hexagonal La12PdAuIn4 in P-62m was studied in r²SCAN, where its lattice parameter along the a axis equals 9.093 angstrom, its lattice constant c equals 8.060 angstrom, its calculated density equals 6.990 g/cc, its mean distance to the closest neighbouring atom equals 3.234 angstrom, its shortest In–X distance (X in the first shell) equals 3.398 angstrom and its longest In–neighbour distance in the first coordination sphere equals 3.701 angstrom.